Calculations on Ag$_{3}$NiY$_{2}$ [Pmm2] with DFT (r2SCAN) yield an energy above hull of 112 meV/atom, a cohesive energy of 3.80 eV/atom, a states at Fermi level of 0.71 per eV per atom, an unenhanced Sommerfeld coefficient of 10.02 mJ/(mol K²) and a density of 7.41 g/cm³. With DFT (r2SCAN), we obtain for RuYLa$_{2}$Ba [P4/mmm] an energy above hull of 96 meV/atom, a cohesive energy of 4.19 eV/atom, a states at Fermi level of 0.97 per eV per atom, an unenhanced Sommerfeld coefficient of 11.40 mJ/(mol K²) and a density of 5.52 g/cm³. Calculations on In$_{2}$Ir$_{2}$NiFeTi$_{2}$ [P$\bar{4}$m2] with DFT (r2SCAN) yield an energy above hull of 106 meV/atom, a cohesive energy of 5.16 eV/atom, a states at Fermi level of 0.49 per eV per atom, an unenhanced Sommerfeld coefficient of 9.36 mJ/(mol K²), a density of 11.3 g/cm³ and a formation energy with spin-orbit coupling of -0.441 eV/atom. With DFT (r2SCAN), we obtain for AlNiSc$_{2}$ [Pmm2] an energy above hull of 90 meV/atom, a cohesive energy of 4.50 eV/atom, a states at Fermi level of 0.43 per eV per atom, an unenhanced Sommerfeld coefficient of 4.04 mJ/(mol K²) and a density of 4.11 g/cm³. Calculations on AgPd$_{4}$Mg$_{5}$ [P4/mmm] with DFT (r2SCAN) yield an energy above hull of 0.0 meV/atom, a cohesive energy of 3.40 eV/atom, a states at Fermi level of 0.34 per eV per atom, an unenhanced Sommerfeld coefficient of 8.1 mJ/(mol K²) and a density of 6.73 g/cm³. With r2SCAN+rVV10, we obtain for LaSbTe [P4/nmm] an energy above hull of 0.0 meV/atom, a cohesive energy of 4.67 eV/atom, a states at Fermi level of 0.23 per eV per atom, an unenhanced Sommerfeld coefficient of 1.62 mJ/(mol K²), a density of 6.92 g/cm³ and a formation energy with spin-orbit coupling of -1.493 eV/atom. With DFT (r2SCAN), we obtain for CuNi$_{2}$Sc$_{2}$ [Immm] an energy above hull of 1 meV/atom, a cohesive energy of 4.66 eV/atom, a states at Fermi level of 0.60 per eV per atom, an unenhanced Sommerfeld coefficient of 7.10 mJ/(mol K²) and a density of 5.91 g/cm³. With DFT (r2SCAN), we obtain for Au2ZnSn [P21/m, monoclinic] an energy above hull of 60 meV/atom, a cohesive energy of 3.02 eV/atom, a states at Fermi level of 0.33 per eV per atom, an unenhanced Sommerfeld coefficient of 3.08 mJ/(mol K²), a density of 12.48 g/cm³ and a formation energy with spin-orbit coupling of -0.123 eV/atom. With r2SCAN+rVV10, we obtain for La$_{6}$Ge$_{2}$PTe$_{3}$ [C2/m] an energy above hull of 1 meV/atom, a cohesive energy of 5.36 eV/atom, a states at Fermi level of 0.24 per eV per atom, an unenhanced Sommerfeld coefficient of 6.7 mJ/(mol K²), a density of 6.05 g/cm³ and a formation energy with spin-orbit coupling of -1.641 eV/atom. With DFT (r2SCAN), we obtain for CaCu5-type GdFe5 [P6/mmm] an energy above hull of 4 meV/atom, a cohesive energy of 4.55 eV/atom, a states at Fermi level of 0.72 per eV per atom, an unenhanced Sommerfeld coefficient of 10.20 mJ/(mol K²) and a density of 7.98 g/cm³. Calculations on FeZr$_{2}$Si$_{2}$ [Immm] with DFT (r2SCAN) yield an energy above hull of 29 meV/atom, a cohesive energy of 5.86 eV/atom, a states at Fermi level of 0.52 per eV per atom, an unenhanced Sommerfeld coefficient of 6.10 mJ/(mol K²) and a density of 6.00 g/cm³. Calculations on Ir$_{2}$CaGeSi [I4mm] with DFT (r2SCAN) yield an energy above hull of 0.0 meV/atom, a cohesive energy of 5.86 eV/atom, a states at Fermi level of 0.25 per eV per atom, an unenhanced Sommerfeld coefficient of 2.95 mJ/(mol K²), a density of 10.1 g/cm³ and a formation energy with spin-orbit coupling of -0.865 eV/atom. Calculations on Hf$_{3}$In$_{2}$Se$_{6}$ [C2/m] with r2SCAN+rVV10 yield an energy above hull of 105 meV/atom, a cohesive energy of 4.94 eV/atom, a states at Fermi level of 0.35 per eV per atom, an unenhanced Sommerfeld coefficient of 9.0 mJ/(mol K²), a density of 7.24 g/cm³ and a formation energy with spin-orbit coupling of -1.154 eV/atom. Calculations on NiBaGe [P2$_{1}$3] with DFT (r2SCAN) yield an energy above hull of 0.0 meV/atom, a cohesive energy of 4.07 eV/atom, a states at Fermi level of 0.24 per eV per atom, an unenhanced Sommerfeld coefficient of 1.68 mJ/(mol K²) and a density of 6.31 g/cm³. With DFT (r2SCAN), we obtain for Sc3Ru2Ge [P4/mmm] an energy above hull of 23 meV/atom, a cohesive energy of 5.46 eV/atom, a states at Fermi level of 0.36 per eV per atom, an unenhanced Sommerfeld coefficient of 5.10 mJ/(mol K²) and a density of 6.69 g/cm³. With DFT (r2SCAN), we obtain for SrCu2GaS4 [I-42m] an energy above hull of 63 meV/atom, a cohesive energy of 4.02 eV/atom, a states at Fermi level of 0.31 per eV per atom, an unenhanced Sommerfeld coefficient of 5.84 mJ/(mol K²) and a density of 4.33 g/cm³. With DFT (r2SCAN), we obtain for Cu9Se8 [P1] an energy above hull of 20 meV/atom, a cohesive energy of 3.43 eV/atom, a states at Fermi level of 0.75 per eV per atom, an unenhanced Sommerfeld coefficient of 29.9 mJ/(mol K²) and a density of 6.02 g/cm³. With DFT (r2SCAN), we obtain for Cu$_{9}$Ni$_{3}$Y [C2/m] an energy above hull of 30 meV/atom, a cohesive energy of 4.18 eV/atom, a states at Fermi level of 0.45 per eV per atom, an unenhanced Sommerfeld coefficient of 13.8 mJ/(mol K²) and a density of 8.51 g/cm³. Calculations on Ca5Ag4Ge [P4/mmm] with DFT (r2SCAN) yield an energy above hull of 73 meV/atom, a cohesive energy of 2.93 eV/atom, a states at Fermi level of 0.62 per eV per atom, an unenhanced Sommerfeld coefficient of 14.6 mJ/(mol K²) and a density of 4.73 g/cm³. Calculations on Ta2RhPt [Cmmm] with DFT (r2SCAN) yield an energy above hull of 21 meV/atom, a cohesive energy of 7.36 eV/atom, a states at Fermi level of 0.64 per eV per atom, an unenhanced Sommerfeld coefficient of 6.00 mJ/(mol K²), a density of 17.28 g/cm³ and a formation energy with spin-orbit coupling of -0.608 eV/atom. Calculations on Sc3Cu4Zn2 [C2/m] with DFT (r2SCAN) yield an energy above hull of 35 meV/atom, a cohesive energy of 3.67 eV/atom, a states at Fermi level of 0.59 per eV per atom, an unenhanced Sommerfeld coefficient of 12.60 mJ/(mol K²) and a density of 6.04 g/cm³. Calculations on AmAl$_{2}$EuO$_{6}$ [Imm2] with DFT (r2SCAN) yield an energy above hull of 8 meV/atom, a cohesive energy of 6.17 eV/atom, a states at Fermi level of 0.61 per eV per atom, an unenhanced Sommerfeld coefficient of 14.3 mJ/(mol K²), a density of 8.66 g/cm³ and a formation energy with spin-orbit coupling of -3.327 eV/atom. With DFT (r2SCAN), we obtain for InIr$_{2}$Ba$_{2}$ [Immm] an energy above hull of 116 meV/atom, a cohesive energy of 4.48 eV/atom, a states at Fermi level of 0.45 per eV per atom, an unenhanced Sommerfeld coefficient of 5.35 mJ/(mol K²), a density of 9.51 g/cm³ and a formation energy with spin-orbit coupling of -0.319 eV/atom. Calculations on VRhNiS$_{4}$ [Imma] with DFT (r2SCAN) yield an energy above hull of 22 meV/atom, a cohesive energy of 4.59 eV/atom, a states at Fermi level of 0.55 per eV per atom, an unenhanced Sommerfeld coefficient of 9.10 mJ/(mol K²) and a density of 4.89 g/cm³.